DFT results

compound & space group & theory & remark & result \\
\hline
tetragonal RbN₂ & No. 139 & MACE-MPA-0 (machine-learned potential) & - & volume of the conventional unit cell (Z = 2) 142.3 Å³ \\
Hf4C3O & Cmmm & MACE-MPA-0 (machine-learned potential) & - & volume of the unit cell (Z = 2) 196.2 Å³ \\
LiTl2CeF6 & Fm-3m & r2SCAN+U & - & unit cell volume (Z = 4) 655.6 Å³ \\
CoAl & R-3m & r²SCAN & - & unit cell volume (hexagonal axes) 67.36 Å³; number of atoms in the cell 6 \\
orthorhombic Fe₂Ni₃Al₃ & No. 38 & PBEsol & - & volume of the conventional unit cell (Z = 2) 183.8 Å³; volume per atom 11.48 Å³ \\
La2PNSe4 & P21 & r2SCAN+rVV10 & - & volume of the unit cell (Z = 10) 1887 Å³ \\
orthorhombic Ac₂InTe & No. 63 & r2SCAN+rVV10 & - & volume of the conventional unit cell (16 atoms) 588.8 Å³; volume per atom 36.80 Å³ \\
tetragonal NaIn₃As₂Te₂ & No. 115 & r²SCAN & - & unit cell volume (8 atoms) 264.7 Å³; volume per atom 33.09 Å³ \\
monoclinic Al₂PSb & No. 8 & r2SCAN+D3(BJ) & - & volume of the conventional unit cell (16 atoms) 388.4 Å³ \\
hexagonal Al₂CO & No. 187 & MACE-MPA-0 (machine-learned potential) & - & unit-cell volume (4 atoms) 43.81 Å³; volume per atom 10.95 Å³ \\
Cu3Ni & Pm-3m & EAM (force field) & - & unit cell volume 46.44 Å³; number of formula units Z 1; volume per atom 11.61 Å³ \\
rhombohedral CaAg₂Ga & No. 166 & vdW-DF-cx & doubtful: it relaxed to a cell whose proportions differ from the given one's by over 8% & cell volume (hexagonal axes) 246.1 Å³; number of atoms in the cell 12 \\